Computed values

Q: What does DFT-r2SCAN give for AuPd$_2$Rh [R$\bar{3}$m]?
A: The electronic density of states at the Fermi level N(E$_F$) is 0.93 per eV per atom.

Task: estimate the DFT-r2SCAN result for BaInMg$_2$Pt [I4mm].
Answer: electronic density of states at the Fermi level N(E$_F$) 0.68 per eV per atom

Q: What does DFT-r2SCAN give for In$_6$MgSr [Amm2]?
A: The electronic density of states at the Fermi level N(E$_F$) is 0.48 per eV per atom.

Q: What does DFT-r2SCAN give for orthorhombic EuTiN₂ [No. 59]?
A: The electronic density of states at the Fermi level N(E$_F$) is 0.26 per eV per atom.

Task: estimate the DFT-r2SCAN result for Au$_3$Ti$_4$V [P4/mmm].
Answer: electronic density of states at the Fermi level N(E$_F$) 0.93 per eV per atom

Task: estimate the DFT-r2SCAN result for Pd$_2$PtZn$_5$ [I4/mmm].
Answer: electronic density of states at the Fermi level N(E$_F$) 0.27 per eV per atom

Task: estimate the DFT-r2SCAN result for Ru$_4$Sc$_3$Ta [I4/mmm].
Answer: electronic density of states at the Fermi level N(E$_F$) 0.42 per eV per atom

Task: estimate the DFT-r2SCAN result for AlNi$_2$Zn [P4/mmm].
Answer: electronic density of states at the Fermi level N(E$_F$) 0.48 per eV per atom

Q: What does DFT-r2SCAN give for AgSc$_3$ [Immm]?
A: The electronic density of states at the Fermi level N(E$_F$) is 1.08 per eV per atom.

Q: What does DFT-r2SCAN give for As$_2$S$_3$Sc$_6$Te [C2/m]?
A: The electronic density of states at the Fermi level N(E$_F$) is 0.39 per eV per atom.

Task: estimate the r²SCAN+rVV10 result for Mo$_6$Te$_6$Zn [C2].
Answer: electronic density of states at the Fermi level N(E$_F$) 0.062 per eV per atom

Task: estimate the r²SCAN+U result for BaYCoMnO5 [P4mm].
Answer: electronic density of states at the Fermi level N(E$_F$) 0.11 per eV per atom